Calculated properties

monoclinic Li3Tl3CrBr8 [C2/m] by r2SCAN+U+rVV10 -> effective DOS Nv (T = 300 K) 1.1e+20 per cm³, energy offset ΔE to the next same-spin valence band 0.79 eV, energy separation between the spin-up and spin-down valence-band maxima 0.87 eV
trigonal PbCrPuO6 [P-31c] by r²SCAN -> effective DOS Nv (T = 300 K) 3.2e+20 per cm³, energy offset ΔE to the next same-spin valence band 0.00 eV, energy separation between the spin-up and spin-down valence-band maxima 0.72 eV
rhombohedral BaMoF6 [R-3] by r2SCAN+U -> effective DOS Nv (T = 300 K) 1.4e+21 per cm³, energy offset ΔE to the next same-spin valence band 0.00 eV
monoclinic KHgCoCl6 [C2] by r2SCAN+U+rVV10 -> effective DOS Nv (T = 300 K) 4.5e+20 per cm³, energy offset ΔE to the next same-spin valence band 0.03 eV
triclinic C20H20CuN10O8 [P-1] by r2SCAN+rVV10 -> effective DOS Nv (T = 300 K) 9.3e+20 per cm³, energy offset ΔE to the next same-spin valence band 0.00 eV, energy separation between the spin-up and spin-down valence-band maxima 0.00 eV
C8H12Cu2O8P2 [P21/c] by r2SCAN+rVV10 -> effective DOS Nv (T = 300 K) 1.1e+20 per cm³, energy offset ΔE to the next same-spin valence band 0.15 eV, energy separation between the spin-up and spin-down valence-band maxima 0.05 eV
monoclinic TlCuAlF6 [C2] by r²SCAN -> effective DOS Nv (T = 300 K) 1.3e+21 per cm³, energy offset ΔE to the next same-spin valence band 0.69 eV, energy separation between the spin-up and spin-down valence-band maxima 0.64 eV
Na2TlVBr6 [P1] by r2SCAN+U+rVV10 -> effective DOS Nv (T = 300 K) 2.9e+20 per cm³, energy offset ΔE to the next same-spin valence band 0.15 eV, energy separation between the spin-up and spin-down valence-band maxima 0.13 eV
trigonal AcZnPuO6 [P312] by r²SCAN -> effective DOS Nv (T = 300 K) 2.3e+20 per cm³, energy offset ΔE to the next same-spin valence band 0.28 eV, energy separation between the spin-up and spin-down valence-band maxima 0.01 eV
orthorhombic Ag2NiFeF7 [Imma] by r2SCAN+U -> effective DOS Nv (T = 300 K) 4.4e+20 per cm³, energy offset ΔE to the next same-spin valence band 0.00 eV, energy separation between the spin-up and spin-down valence-band maxima 0.04 eV
monoclinic KCu2H3Se2O10 [C2/m] by r²SCAN -> effective DOS Nv (T = 300 K) 2.1e+20 per cm³, energy offset ΔE to the next same-spin valence band 0.30 eV, energy separation between the spin-up and spin-down valence-band maxima 0.49 eV
Na2OsO5(O2) [P21] by r²SCAN -> effective DOS Nv (T = 300 K) 2.3e+21 per cm³, energy offset ΔE to the next same-spin valence band 0.00 eV, energy separation between the spin-up and spin-down valence-band maxima 0.00 eV